* WMoRhAl₉ (#149): PBEsol+DMFT linear specific heat coefficient γ 7.01 mJ/(mol K²)
* CoIn₂Cu₂ (#69): PBEsol+DMFT linear specific heat coefficient γ 33.845 mJ/(mol K²)
* CrMoB₂ (#38): PBEsol+DMFT linear specific heat coefficient γ 7.176 mJ/(mol K²)
* Rh₂CoSe₆ (#12): PBEsol+DMFT linear specific heat coefficient γ 7.380 mJ/(mol K²)